Calculated properties

Rb$_3$TcH$_8$ [I-42m, no. 121]
functional: r²SCAN
unit-cell volume: 355.0 Å³
number of atoms in the cell: 24

Ga2AsTe [R-3m]
functional: r²SCAN
cell volume V (hexagonal axes, Z = 3): 261.0 Å³
volume per atom: 21.75 Å³

Ru$_3$Co$_4$Rh [Pmm2, no. 25]
functional: MACE-MPA-0 (machine-learned potential)
volume of the conventional unit cell: 100.1 Å³
number of atoms in the cell: 8

BaAgO2 [P4/mmm]
functional: GGA-PBEsol
unit cell volume: 65.09 Å³
number of atoms in the cell: 4
volume per atom: 16.27 Å³

Mo$_2$Co [Fm-3m, no. 225]
functional: SCAN
unit cell volume: 183.8 Å³
number of atoms in the cell: 12

LuY(BO$_3$)$_2$ [P-1, no. 2]
functional: r²SCAN0
unit-cell volume: 348.6 Å³
number of atoms in the cell: 30
volume per atom: 11.62 Å³

Al$_4$AsN$_3$ [P-43m, no. 215]
functional: GGA-PBEsol
volume of the unit cell: 104.2 Å³
number of formula units Z: 1

Zr$_2$CdN [Cmcm, no. 63]
functional: HSE
unit cell volume (Z = 4): 270.9 Å³

MgZrRuCu [P4mm, no. 99]
functional: TM
unit cell volume: 65.01 Å³
number of atoms in the cell: 4

Ba2Sr2SSe3 [Pmmm]
functional: rMS-RPBEl
unit cell volume: 273.5 Å³
number of formula units Z: 1

1T-HfSe$_2$ [P-3m1, no. 164]
functional: PET-OMAD-S+D3(BJ) (machine-learned potential)
unit cell volume: 67.53 Å³
number of atoms in the cell: 3

Ti$_2$MoC$_2$ [C2/m, no. 12]
functional: r²SCAN
volume of the unit cell: 236.6 Å³
number of formula units Z: 4

Ta [Im-3m, no. 229]
functional: GGA-PBEsol
cell volume: 35.43 Å³
number of atoms in the cell: 2
volume per atom: 17.71 Å³

Co3Si [Fm-3m]
functional: MACE-MPA-0 (machine-learned potential)
unit-cell volume (Z = 4): 173.4 Å³
volume per atom: 10.84 Å³

Th$_3$RuBe$_2$Al$_3$ [P-62m, no. 189]
functional: r²SCAN
volume of the unit cell (9 atoms): 180.5 Å³

ordered Al$_{0.75}$Ga$_{0.25}$As [P-43m, no. 215]
functional: revPBE+D3(BJ)
conventional cell volume (8 atoms): 178.3 Å³
volume per atom: 22.29 Å³